According to rev-vdW-DF2, Zr3TiSe2Te6 in P2/m has a unit cell volume of 336.0 Å³ and a number of atoms in the cell of 12. At the WC level, LaSn in Pm3̄m shows a unit cell volume (Z = 1) of 59.59 Å³ and a volume per atom of 29.79 Å³. According to r2SCANh, cadmium cyanamide (CdCN₂) in R3̄m has a unit cell volume (hexagonal axes, Z = 3) of 157.8 Å³. According to PET-MAD-S 1.6 (machine-learned potential), Zn₈Se₂Te₃S₃ in Pm has a unit cell volume of 376.8 Å³ and a number of formula units Z of 1. According to r²SCAN, lutetium oxysulfide (Lu₂O₂S) in P3̄m1 has a unit cell volume of 76.80 Å³ and a number of formula units Z of 1. According to HSE06, Mg₂InGa in P4/mmm has a unit cell volume (4 atoms) of 83.76 Å³. At the GFN1-xTB (tight binding) level, Pb₄SnSe₅ in I4/mmm shows a unit cell volume (Z = 2) of 504.0 Å³ and a volume per atom of 25.20 Å³. According to PET-MAD-S 1.6 (machine-learned potential), CsRbV₂P₄ in F4̄3m has a unit cell volume of 1031 Å³, a number of atoms in the cell of 32 and a volume per atom of 32.22 Å³. According to GGA-PBEsol, InPOS₃ in P1 has a unit cell volume of 135.3 Å³ and a number of formula units Z of 1. At the r2SCAN+D3(BJ)+SOC level, TiHf₂TaSe₈ in P2/m shows a unit cell volume of 282.9 Å³, a number of atoms in the cell of 12 and a volume per atom of 23.58 Å³. At the GGA-PBEsol level, Fr₂Li₃I₄Br in C2/m shows a unit cell volume of 729.2 Å³ and a number of atoms in the cell of 20. At the PET-OMat-S (machine-learned potential) level, Sc₂TeSe in R3m shows a unit cell volume (hexagonal axes) of 274.6 Å³, a number of atoms in the cell of 12 and a volume per atom of 22.88 Å³. At the MACE-MPA-0 (machine-learned potential) level, IrAlO4 in Cmmm shows a unit cell volume of 121.9 Å³ and a number of formula units Z of 2. According to r²SCAN, ZrNi₃Si₂ in P6/mmm (remark: doubtful) has a unit cell volume of 77.37 Å³ and a number of formula units Z of 1. At the GGA-PBEsol level, Li₅PO₅ in C2/m shows a unit cell volume (Z = 2) of 176.4 Å³. According to MACE-MPA-0 (machine-learned potential), Ca₄FeO₅ in I4/m has a unit cell volume (20 atoms) of 269.4 Å³ and a volume per atom of 13.47 Å³. According to r²SCAN, Li₃MnAmN₃ in R3̄ has a unit cell volume (hexagonal axes) of 533.8 Å³ and a number of atoms in the cell of 48. At the r²SCAN level, NiPt₆Ga₂ in C2/m shows a unit cell volume (18 atoms) of 263.5 Å³ and a volume per atom of 14.64 Å³. At the GGA-PBE level, Hf₂CO in R3̄m shows a unit cell volume (hexagonal axes, 12 atoms) of 148.3 Å³ and a volume per atom of 12.36 Å³. At the HSEsol level, Ta₂MoSi in Ama2 shows a unit cell volume (16 atoms) of 247.9 Å³. At the GGA-PBEsol level, NaYAs₂O₇ in C2 shows a unit cell volume of 317.1 Å³, a number of atoms in the cell of 22 and a volume per atom of 14.41 Å³. According to GGA-PBE, MnFe₇N₂ in P4/mmm has a unit cell volume of 110.0 Å³ and a number of atoms in the cell of 10. According to MACE-MPA-0 (machine-learned potential), DyLaRu₆B₃C in P6̄m2 has a unit cell volume of 161.5 Å³ and a number of formula units Z of 1. At the GGA-PBEsol level, B2 MgLa in Pm3̄m shows a unit cell volume (Z = 1) of 59.60 Å³ and a volume per atom of 29.80 Å³. According to GGA-PBEsol, CrFeSeTe in P3m1 has a unit cell volume (Z = 1) of 68.12 Å³. At the r²SCAN level, Ge4O7 in P21/c shows a unit cell volume (Z = 4) of 463.3 Å³. According to GGA-PBEsol, Sn3P4 in R-3m has a unit cell volume (hexagonal axes, Z = 3) of 501.2 Å³. At the r²SCAN level, CaIrAl4Si2 in P4/mmm shows a unit cell volume (Z = 1) of 143.6 Å³. At the r2SCAN+U level, manganese(II) bromide (MnBr₂) in P3̄m1 shows a unit cell volume (3 atoms) of 85.56 Å³. According to r²SCAN, lithium nitridoferrate(II) (Li₄FeN₂) in P1̄ has a unit cell volume (Z = 2) of 167.7 Å³. At the WC level, AgCuIn2 in P-6m2 shows a unit cell volume (Z = 1) of 75.15 Å³. At the r²SCAN level, BaCa2Zn2Ga2 in R-3m shows a unit cell volume (hexagonal axes, Z = 3) of 565.1 Å³ and a volume per atom of 26.91 Å³.